Simulation summary

[GGA-PBEsol] Ag2GaAl4 [R-3m] (remark: doubtful): density of states within about 0.2 eV of the Fermi energy = 0.314 states/eV per atom